Calculations on SrCuF6 (R-3m) with hybrid DFT (HSE06) yield a calculated min. direct gap of 0.87 eV.

Calculations on Rb2TlAs (P21/m) with hybrid DFT (HSE06) yield a calculated min. direct gap of 0.93 eV, a calculated electronic band gap Eg with SOC included of 0.93 eV and a calculated direct band gap with SOC of 0.93 eV.

Calculations on F2Zn (Pa-3) with hybrid DFT (HSE06) yield a calculated min. direct gap of 6.09 eV and a calculated electronic band gap Eg with SOC included of 6.08 eV. Measurements on F2Zn (P42/mnm) find a band gap of 7.0 eV.

With hybrid DFT (HSE06), we obtain for CrO5TiY (Pbam) a calculated min. direct gap of 4.00 eV.

Calculations on AgS2Sc (R3m) with hybrid DFT (HSE06) yield a calculated min. direct gap of 3.11 eV and a calculated electronic band gap Eg with SOC included of 2.39 eV.

Calculations on Ba2MgS3 (Pnma) with hybrid DFT (HSE06) yield a calculated min. direct gap of 3.21 eV and a calculated electronic band gap Eg with SOC included of 3.17 eV.

With hybrid DFT (HSE06), we obtain for Al2Cu2SeTe3 (C2) a calculated min. direct gap of 2.05 eV, a calculated electronic band gap Eg with SOC included of 1.89 eV and a calculated direct band gap with SOC of 1.89 eV.

With DFT (r2SCAN), we obtain for F4NaTl (P3121) a calculated min. direct gap of 3.06 eV and a calculated electronic band gap Eg with SOC included of 3.01 eV.

With hybrid DFT (HSE06), we obtain for Ag3BiSe3 (R-3) a calculated min. direct gap of 1.57 eV, a calculated electronic band gap Eg with SOC included of 1.03 eV and a calculated direct band gap with SOC of 1.15 eV.

With hybrid DFT (HSE06), we obtain for C10H12ClCuNO4 (P-1) a calculated min. direct gap of 4.19 eV.

With hybrid DFT (HSE06), we obtain for SrGaAsO (P63mc) a calculated min. direct gap of 2.15 eV.

Calculations on Cu(C4H4N2)(SCN) (P21) with hybrid DFT (HSE06) yield a calculated min. direct gap of 2.50 eV and a calculated electronic band gap Eg with SOC included of 2.50 eV.

Calculations on Hg5In2Te8 (I-4m2) with hybrid DFT (HSE06) yield a calculated min. direct gap of 0.83 eV. In experiments on Hg5In2Te8 (F-43m), the band gap is 0.7 eV (298 K).

Calculations on CoCrO3 (R3c) with hybrid DFT (HSE06) yield a calculated min. direct gap of 2.93 eV.

With hybrid DFT (HSE06), we obtain for C16H14N2O4Pb (C2/c) a calculated min. direct gap of 3.30 eV, a calculated electronic band gap Eg with SOC included of 3.21 eV and a calculated direct band gap with SOC of 3.26 eV.

Calculations on C4H4CuIN2S (P-1) with hybrid DFT (HSE06) yield a calculated min. direct gap of 1.94 eV, a calculated electronic band gap Eg with SOC included of 1.88 eV and a calculated direct band gap with SOC of 1.88 eV.

With hybrid DFT (HSE06), we obtain for In2Te5(II) a calculated min. direct gap of 1.58 eV and a calculated electronic band gap Eg with SOC included of 1.31 eV.

With hybrid DFT (HSE06), we obtain for double perovskite Cl6Cs2ErNa (remark: 4f levels left out) a calculated min. direct gap of 6.71 eV.

With hybrid DFT (HSE06), we obtain for Hg4MnTe5 (I-4) a calculated min. direct gap of 0.69 eV.

Calculations on Gd2Ge2O7 (P-1) with hybrid DFT (HSE06) yield a calculated min. direct gap of 5.44 eV.

Calculations on La6MoO12 (R-3) with hybrid DFT (HSE06) yield a calculated min. direct gap of 3.74 eV and a calculated electronic band gap Eg with SOC included of 3.69 eV.

With hybrid DFT (HSE06), we obtain for Al4Au3LiMg4O12 (C2/m) a calculated min. direct gap of 2.65 eV and a calculated electronic band gap Eg with SOC included of 2.16 eV.

With hybrid DFT (HSE06), we obtain for Rb2Y2NpSe6 (C2/m) a calculated min. direct gap of 2.56 eV.

Calculations on ReC2O2I2 (R-3) with hybrid DFT (HSE06) yield a calculated min. direct gap of 1.83 eV.

With hybrid DFT (HSE06), we obtain for AgCl2K (P21/c) a calculated min. direct gap of 3.78 eV and a calculated electronic band gap Eg with SOC included of 3.63 eV.

Calculations on CeCl2Se2Tl2 (I4/mmm) with hybrid DFT (HSE06) yield a calculated min. direct gap of 1.25 eV, a calculated electronic band gap Eg with SOC included of 1.03 eV and a calculated direct band gap with SOC of 1.03 eV.

With hybrid DFT (HSE06), we obtain for Ba4SeTe3 (Cmmm) a calculated min. direct gap of 2.33 eV, a calculated electronic band gap Eg with SOC included of 2.06 eV and a calculated direct band gap with SOC of 2.06 eV.

With hybrid DFT (HSE06), we obtain for BaF6MgSr (P-31c) a calculated min. direct gap of 8.52 eV and a calculated electronic band gap Eg with SOC included of 8.52 eV.

Calculations on Li3(B2H7)(BH4)2 (P1) with DFT (r2SCAN) yield a calculated min. direct gap of 6.72 eV.

Calculations on Sr3Bi2Al2O3 (R32) with hybrid DFT (HSE06) yield a calculated min. direct gap of 1.95 eV and a calculated electronic band gap Eg with SOC included of 1.44 eV.

With hybrid DFT (HSE06), we obtain for NaRhCl4 (C2/c) a calculated min. direct gap of 3.43 eV and a calculated electronic band gap Eg with SOC included of 3.32 eV.

Calculations on Ba4CmIr3O12 (C2/m) with hybrid DFT (HSE06) yield a calculated min. direct gap of 0.78 eV.